First-principles data

Compound & Space group & System & Theory & Remark & Result & observed \\
\hline
In2GeS4 & Pnma & - & HSE06 + spin-orbit coupling & - & thermopower of the undoped material at 900 K assuming DOS-proportional scattering -718 μV K⁻¹ & - \\
CaMg7Cu5 & Imm2 & - & r2SCAN & - & color coordinate L* 90; a* (CIELAB colour) 1; CIELAB yellow-blue coordinate b* 10; CIELAB chroma C* 10 & - \\
ScW3B4 & Pmm2 & - & r2SCAN & - & plasma energy ħω_p 3.50 eV; √⟨v_F²⟩ 4.94 ×10⁵ m/s; resistivity–mean free path product (ρλ) 21.4 ×10⁻¹⁶ Ω m²; lowest plasma frequency ωp 2.69 eV; Drude plasma energy (maximum over directions) 4.09 eV; ρ0λ along the best axis 17.0 ×10⁻¹⁶ Ω m² & - \\
BaGeV2O8 & P-3 & 600 K & r2SCAN & - & median mean free path of heat-carrying phonons 1.4 nm; thermal-conductivity-weighted median phonon group velocity 2.4 km s⁻¹; median phonon lifetime (heat-carrying modes) 0.75 ps & - \\
alpha-Li3BO3 & - & - & HSEsol & of the electrons alone, at long wavelengths & refractive index 1.58; refractive index anisotropy (Δn) 0.0670 & - \\
tetragonal SrHfO3 & - & uniaxial strain ∥ [110]: -0.75% & PET-MAD-S 1.6 (machine-learned potential) & - & volume per atom 13.6 Å^3/atom & - \\
Ir4InB4 & P4_2/n & - & r2SCAN & - & total DOS at the Fermi energy calculated with SOC 0.19 per eV per atom & - \\
Ni3S2 & R32 & - & vdW-DF2 & - & formation energy per atom -0.32 eV atom⁻¹ & formation enthalpy = -216.3 kJ/mol (heazlewoodite, 298.15 K) \\
Eu3Pd2 & R-3 & - & r2SCAN+U & - & Curie–Weiss θ 115 K & - \\
IrRh & P-6m2 & - & MACE-MPA-0 (machine-learned potential) & - & lowest ω_opt(Γ) (< 0 if imaginary) 120.8 cm^-1 & - \\
K3EuBi2S6 & C2/m & - & r2SCAN & - & volume per atom 27.3 Å^3/atom & - \\
Cs2GaTiS4 & Fddd & - & r2SCAN+rVV10 & - & splitting between the top valence band and the next same-spin band 0.00 eV & - \\